First-principles data

Compound; Symmetry; Functional; Remark; Photon energy at α = 1 × 10⁴ cm⁻¹ [eV]
Cu2MgSiTe3Se; #8; r2SCAN with independent particles and HSE06's gap, where absorption reaches 1 per μm; by direct transitions alone, 0.16 eV above the indirect gap; 1.75